Compound; Space group; Case; Method; Remark; Result; experiment
Ge4Si3C; P3m1; (11-20) slab, t_film = 9.4 Å; LDA; -; E_vac − E_CBM 4.8 eV; -
V2Fe2O7; P-1; -; r²SCAN; -; magnetic moment per atom 0.7 μ_B/atom; -
Cd2LiBrCl4; R3m; -; HSE06+D3; without LO-TO splitting; ω_max(Γ) 453 cm^-1; -
TiTeS; P3m1; -; rev-vdW-DF2; -; "interlayer slip barrier per unit area 0.79 meV/Å^2; interlayer slip barrier (harder-to-shear interface if there are two) 1.40 meV/Å^2"; -
Hf3SSe5; Cm; atomically thin sheet, 1-layer; r2SCAN+D3(BJ); -; cleaving energy 0.3 J m⁻²; -
SnPt3; I4/mmm; -; GGA-PBE; -; "shear modulus 45 GPa; Young's modulus E 124 GPa"; -
elpasolite YLiCs2Br6; -; -; HSE; -; calculated band gap Eg 5.3 eV; band gap 5.7 eV
Ba2AsH; P4/nmm; -; HSE; -; calculated band gap Eg 1.2 eV; -